Computed values

PET-OMat-S (machine-learned potential) run on Al2PBi (space group R3m) finished: cell volume (hexagonal axes, Z = 3) = 319.1 Å³, volume per atom = 26.60 Å³
r2SCAN meta-GGA run on GdPdPb (space group P-62m) finished: unit-cell volume = 207.8 Å³, number of atoms in the cell = 9, volume per atom = 23.09 Å³